Simulation summary

Crystal & Symmetry & Functional & Result \\
\hline
CuGaSn$_2$O$_6$ & R3, rhombohedral & r2SCAN & cell volume (hexagonal axes) 340.7 Å³; number of atoms in the cell 30 \\
RuCo$_3$Si$_8$ & Cmmm, orthorhombic & PBE & cell volume (24 atoms) 321.5 Å³ \\
VPt & Pm-3m, cubic & PBEsol & cell volume (2 atoms) 29.15 Å³ \\
W$_4$Se$_3$Te$_5$ & P3m1, trigonal & rev-vdW-DF2 & cell volume (12 atoms) 282.7 Å³; volume per atom 23.56 Å³ \\
Li15Ga4 & P-1 & PBE & cell volume 313.9 Å³; number of formula units Z 1 \\
MgAl$_2$SiN$_4$ & Pc, monoclinic & HSE06 & cell volume 167.4 Å³; number of atoms in the cell 16 \\
EuSc(BO3)2 & R-3 & r2SCAN & cell volume (hexagonal axes) 337.8 Å³; number of formula units Z 3 \\
MgZr$_2$Sn & P4/mmm, tetragonal & revTPSS & cell volume 85.32 Å³; number of atoms in the cell 4 \\
Pt$_9$LiAg$_2$ & P-3m1, trigonal & SevenNet-0 (machine-learned potential) & cell volume (12 atoms) 188.0 Å³ \\
Ba$_4$SbTe$_2$I & I4/mmm, tetragonal & r2SCAN & cell volume 715.3 Å³; number of formula units Z 2 \\
MgSn$_3$O$_4$ & Amm2, orthorhombic & MACE-MPA-0+D3(BJ) (machine-learned potential) & cell volume 280.6 Å³; number of atoms in the cell 16 \\
BaLa2ZnSe5 & I4/mcm & r2SCAN & cell volume 988.7 Å³; number of formula units Z 4 \\